DFT results

With a learned potential, harmonic, on a structure that the potential relaxed and DFT didn't, we obtain for orthorhombic In3AsS2 (space group Pmn2_1, orthorhombic) an edge ratio ν_high/ν_low of the lowest-lying vibrational band gap predicted by an ML potential (1 for a gapless spectrum) of 1.05, a zero-point vibrational energy (ZPVE) from a machine-learning interatomic potential of 31.8 meV per atom and a vibrational contribution to the entropy at T = 298 K (ML potential) of 216.0 J/(mol K).